Computed values

Crystal & Symmetry & Theory & Result \\
\hline
NiAs-type BaO & P63/mmc & PET-OMat-S (machine-learned potential) & lowest optical phonon at the zone centre (negative if imaginary) 78.00 cm⁻¹ \\
YSbS & I4/mmm & r2SCAN & mean Bader basin volume (Y) 15.5 Å³; mean Bader basin volume (Sb) 28.3 Å³; mean Bader basin volume (S) 28.1 Å³ \\